DFT results

Ga5Co4V (P4/mmm, #123) by r²SCAN => vanadium 3d density of states at the Fermi energy per eV per vanadium atom 0.56, cobalt 3d density of states at the Fermi energy per eV per cobalt atom 0.32, gallium 4s density of states at the Fermi energy per eV per gallium atom 0.006, gallium 4p density of states at the Fermi energy per eV per gallium atom 0.067
diamond cubic silicon, N–C complex (N_Si–C_i) by HSE => spin magnetic moment in the +1 charge state 0 Bohr magnetons, spin magnetic moment in the 0 charge state 1 Bohr magnetons, spin magnetic moment in the -1 charge state 0 Bohr magnetons
HfScS (P4/nmm, #129) by SOGGA11 => DOS near EF (about ±0.2 eV) 0.533 states/eV per atom
CoCrVSi (F-43m, #216) by r²SCAN => vanadium 3d density of states at the Fermi energy per eV per vanadium atom 0.045, chromium 3d density of states at the Fermi energy per eV per chromium atom 0.025, cobalt 3d density of states at the Fermi energy per eV per cobalt atom 0.025, silicon 3p density of states at the Fermi energy per eV per silicon atom 0.002
Al2BaSi2 (Cmcm, #63) by r²SCAN => density of electronic states at εF 0.15 per eV per atom
NbEuRa2O6 (Fm-3m, #225) by r²SCAN => E_above_hull 0.0 meV atom⁻¹, E_coh 5.99 eV/atom, theoretical density 8.23 g/cc
MnCrTi(PO4)3 (R3c), at 600 K by r²SCAN+U => phonon frequency at 50% of cumulative κ_lat (grain size 100 nm) 71 cm^-1, phonon frequency at 90% of cumulative κ_lat (grain size 100 nm) 286 cm^-1
SbAsTeSe2 (R3m, #160), conduction-band electrons by r²SCAN+SOC (remark: The undoped crystal's own electrons and holes change the coefficient by 10 μV/K or more up to 10¹⁹ per cm³ at 600 K and up to 10¹⁹ at 900 K, and the second set's often at heavier doping and lower temperature too. Those values hang on the gap, and on giving electrons and holes the same relaxation time. r2SCAN usually makes a gap too narrow. HSE06 gives these bands a gap of 0.32 eV) => maximum S²σ/τ at 300 K for abs(S) ≥ 100 μV/K 1.7 ×10¹⁰ W/(m K² s)
IrCa3Si3 (Imm2, #44) by r²SCAN => theoretical density 4.12 g/cc, formation energy with respect to competing phases 74 meV atom⁻¹, E_coh 4.58 eV/atom, D(EF) 0.47 per eV per atom
BaHBr(001) (P4/nmm)/AgGaTe2(110) (I-42d) junction by r²SCAN+rVV10 => work of separation per unit area 0.24 J/m2, minimum distance across the interface d_min 2.76 Å, interface dipole potential -0.20 eV
MgNiF5 (P21/c), at 600 K by r²SCAN+U => lattice thermal conductivity 2.1 W/mK, lattice thermal conductivity κl in the absence of isotopic disorder 2.1 W/mK, lattice thermal conductivity at a crystallite size of 100 nm 1.9 W/mK, lattice component of thermal diffusivity 0.60 mm²/s, CV 3.48 MJ/(m³ K), heat-capacity-weighted anharmonic phonon linewidth as a percentage of frequency 6.8
RuFeSc (Imma, #74) by r²SCAN => density of electronic states at εF 0.63 per eV per atom
Ga4RuY (P21/m, #11), Mössbauer hyperfine parameters of 99Ru by r²SCAN => Ru Mössbauer isomer shift with respect to ruthenium metal -0.39 mm/s, quadrupolar coupling constant at the Ru nucleus 0.35 mm/s, Vzz at the Ru nucleus 4.54 ×10²¹ V/m², (Vxx − Vyy)/Vzz at the Ru site 0.98
Mo2Zn3O9 (P21/m, #11), native Zn interstitial (Zn_i) by r²SCAN with HSE06 band edges (remark: further charges may be stable) => (2+/+) charge transition level above the VBM 3.21 eV, (2+/+) charge transition level below the CBM 1.28 eV, (+/0) charge transition level above the VBM 3.27 eV, (+/0) charge transition level below the CBM 1.22 eV
Ga2AlInAs2Sb2 (Cm, #8) by GGA-PBEsol => K0 56 GPa
Cu3MnO6 (P21/c) by r²SCAN+U => C11 283 GPa, C12 119 GPa, C13 106 GPa, C22 341 GPa, C23 121 GPa, C33 177 GPa
boron carbide (B13C2) by r²SCAN => superconducting energy gap 4.2 meV, relative spread of the superconducting gap 17 %, superconducting London penetration depth 81 nm, superconducting coherence length 11 nm, phonon-enhanced Sommerfeld coefficient 13 mJ/(K² mol of formula units), spin-summed density of states at the Fermi energy 0.20 per eV per atom
neodymium oxycarbonate (Nd2O2(CO3)) (Cmcm, #63) by r²SCAN (remark: 4f levels left out) => computed E_gap 4.4 eV
Ti2AlN (P63/mmc), -0.5% biaxial strain in the (0001) plane by CHGNet 0.3.0 (machine-learned potential) => lowest Γ-point phonon frequency excluding acoustic modes (imaginary reported as negative) 42.37 cm^-1
Mn2La (Fd-3m, #227), with the lattice vectors of LaAl2 by HSE => DOS near EF (about ±0.2 eV) 0.878 states/eV per atom, spin polarization near EF -33.63 %, maximum site-projected spin moment 4.271 Bohr magnetons
Mo4W3Ta (Immm, #71) by r²SCAN => volume per atom 16 Å³/atom
IrNi3 (Imm2, #44) by r²SCAN => ε2^inter(3 eV) 15, ε2^inter(5 eV) 5.1
AgPd2Ni (P4/mmm, #123) by r²SCAN => volume per atom 14 Å³/atom
NiRh3Ga2 (P-3m1) by r²SCAN => volume per atom 13 Å³/atom